Simulation summary

Cd₂Zn₃Te₅ (space group I4̄m2, no. 119), +3.6% shear strain between [100] and [001] by DFT (r2SCAN) -> softest optical mode frequency at q = 0 (negative if unstable) 32.42 cm^-1
Y3Ag4InO8 (space group R-3m) by DFT-PBEsol -> softest optical mode frequency at q = 0 (negative if unstable) 14.18 cm^-1, mean high-frequency relative permittivity 5.303, zero-frequency electronic refractive index (directional average) 2.303